Compound & Space group & Functional & Remark & Total magnetic moment per formula unit [μB] \\
\hline
Sr3SnI2 & Immm & r2SCAN+rVV10 & - & 0.00 \\
Ni2Cu2Al & No. 139 & DFT (PBEsol) & - & 0.00 \\
Sr6CaBi2F10 & No. 65 & r2SCAN meta-GGA & - & 0.00 \\
Ba2Ag2WTe5 & No. 1 & r2SCAN meta-GGA & - & 0.00 \\
CrFeSi & P21/m & DFT (PBE) & - & 0.00 \\
cubic CsCaBr3 & - & r2SCAN+rVV10 & - & 0.00 \\
SnO & Pca21 & r2SCAN+rVV10 & - & 0.00 \\
Eu2Cu9In8 & No. 166 & r2SCAN meta-GGA & - & 0.00 \\
ZrTa8Se & No. 129 & DFT (PBE) & - & 0.00 \\
SrCa2O3 & No. 164 & r2SCAN0 & - & 0.00 \\
Eu2Ti2O5 & P4/mmm & HSEsol & another spin order may be lower & 14.11 \\
KRuF6 & No. 148 & AM05 & doubtful: it relaxed to a cell whose proportions differ from the given one's by over 8%; other calculations of this phase find no net moment & 3.00 \\
V2Fe3Ni3 & Pmmm & r2SCAN meta-GGA & - & 3.70 \\
spinel CdAl2Se4 & - & r2SCAN meta-GGA & - & 0.00 \\
Ca15PtSn16O48 & No. 1 & B3LYP & - & 0.00 \\
RbCrCl3 & No. 221 & DFT (PBE) & - & 4.0 \\
LaTiVO6 & No. 8 & r2SCAN meta-GGA & - & 0.00 \\
Ti2MnPt2CoAl2 & No. 5 & r2SCAN meta-GGA & not the ground state & 1.98 \\
CoWMo6 & No. 12 & DFT-LDA & not the ground state & 1.41 \\
Fe3As & No. 223 & SOGGA & - & 6.65 \\
Co2VTe2 & No. 62 & r2SCAN+rVV10 & the magnetic order is undecided & 0.00 \\
Nd3GeN & Pm-3m & DFT-LDA & another spin order may be lower & 10.63 \\
ZrMn4Al8 & I4/mmm & r2SCAN meta-GGA & - & 9.65 \\
LiGe3N4 & No. 29 & r2SCAN+rVV10 & - & 0.00 \\